DFT results

At the r2SCAN+U level, MgZn15V16O48 [P1] shows a unit cell volume of 864.0 Å³ and a number of formula units Z of 1.
At the GFN1-xTB (tight binding) level, ordered Si$_{0.5}$Sn$_{0.5}$ [Pmma] shows a unit cell volume (4 atoms) of 107.6 Å³.
According to r²SCAN, SrCu$_{2}$O$_{3}$ [Cmmm] has a unit cell volume (Z = 2) of 158.3 Å³.
According to PBE, L12 AuCu3 [Pm-3m] has a volume of the conventional unit cell of 54.12 Å³, a number of atoms in the cell of 4 and a volume per atom of 13.53 Å³.
According to r²SCAN, YNiIr$_{2}$Al$_{4}$ [R$\bar{3}$m] has a unit cell volume (hexagonal axes, 24 atoms) of 385.9 Å³ and a volume per atom of 16.08 Å³.
According to r²SCAN, Ni$_{2}$AgAl [Fmmm] has a cell volume V of 203.9 Å³ and a number of formula units Z of 4.
According to PBEsol, AlSb [F$\bar{4}$3m] has a volume of the unit cell (8 atoms) of 233.4 Å³.
At the MEAM (force field) level, PdNi2 [I4/mmm] shows a cell volume V of 74.21 Å³ and a number of atoms in the cell of 6.
At the r²SCAN level, AgP [F-43m] shows a unit-cell volume (8 atoms) of 174.4 Å³ and a volume per atom of 21.80 Å³.
At the SG4 level, Zn2Sn2SiGeO10 [C2] shows a unit cell volume of 409.3 Å³ and a number of formula units Z of 2.
At the r2SCAN+U level, MnHf(BO3)2 [R-3] shows a unit cell volume (hexagonal axes) of 309.9 Å³, a number of atoms in the cell of 30 and a volume per atom of 10.33 Å³.
At the r²SCAN level, Sc3IrO [Pm-3m] shows a volume of the conventional unit cell (Z = 1) of 79.00 Å³ and a volume per atom of 15.80 Å³.
According to r²SCAN, Sc4AgZnGa2 [R-3m] has a unit cell volume (hexagonal axes) of 454.8 Å³ and a number of atoms in the cell of 24.
According to r²SCAN, BaCu$_{2}$Si [Pmmn] has a volume of the conventional unit cell of 168.9 Å³ and a number of formula units Z of 2.
At the PET-OMAD-S (machine-learned potential) level, WO2 [P21/c] shows a unit cell volume (Z = 4) of 118.6 Å³ and a volume per atom of 9.882 Å³.
According to r²SCAN, Zn$_{2}$Cd$_{3}$SeTe$_{4}$ [Cm] has a unit cell volume (20 atoms) of 622.8 Å³ and a volume per atom of 31.14 Å³.
According to PBEsol, Ge5Si [I-4m2] has a cell volume (Z = 2) of 267.4 Å³.
According to PBEsol, CsRb3AuICl2 [Pm] has a unit cell volume (Z = 1) of 329.9 Å³ and a volume per atom of 41.24 Å³.
According to r²SCAN, CaNiRu [Imma] has a unit cell volume of 198.5 Å³ and a number of formula units Z of 4.
According to PBE+U, Na$_{3}$CdNi$_{2}$F$_{9}$ [P4/mmm] has a volume of the conventional unit cell of 216.3 Å³ and a number of formula units Z of 1.
According to r²SCAN, Nb$_{6}$MnMg [Pm$\bar{3}$] has a unit cell volume (Z = 1) of 137.2 Å³.
According to r²SCAN, RhPt$_{3}$Sb$_{8}$ [R$\bar{3}$] has a volume of the unit cell (hexagonal axes) of 818.0 Å³, a number of atoms in the cell of 36 and a volume per atom of 22.72 Å³.
According to PET-MAD-S 1.6 (machine-learned potential), ordered Hf$_{0.5}$Ti$_{1.5}$Sn [P3m1] has a volume of the conventional unit cell (12 atoms) of 227.7 Å³ and a volume per atom of 18.97 Å³.
At the LDA level, cubic antiperovskite Sr$_{3}$SiO [Pm$\bar{3}$m] shows a unit cell volume of 120.4 Å³ and a number of atoms in the cell of 5.
According to PBE+U, Rb3NiF6 [P-1] has a cell volume V of 188.7 Å³, a number of atoms in the cell of 10 and a volume per atom of 18.87 Å³.
According to HSEsol, Gd2Ni2In [P4/mbm] has a unit-cell volume (10 atoms) of 196.5 Å³.
According to LDA, CdZnS$_{2}$ [Ima2] has a unit-cell volume of 686.0 Å³ and a number of formula units Z of 8.
At the PBE level, NiCuAl$_{2}$ [P3m1] shows a unit cell volume of 54.39 Å³ and a number of atoms in the cell of 4.
At the r2SCAN+U level, Co$_{2}$FeTaO$_{6}$ [R3] shows a cell volume V (hexagonal axes) of 320.4 Å³ and a number of atoms in the cell of 30.
According to GFN1-xTB (tight binding), ZrSi7C8 [P3m1] has a unit cell volume of 191.5 Å³, a number of atoms in the cell of 16 and a volume per atom of 11.97 Å³.
According to PBE, CdBe$_{3}$S$_{2}$Se$_{2}$ [P3m1] has a volume of the unit cell (8 atoms) of 148.6 Å³.
At the r²SCAN level, Eu$_{3}$Pd$_{2}$ [R$\bar{3}$] shows a conventional cell volume (hexagonal axes) of 1243 Å³ and a number of atoms in the cell of 45.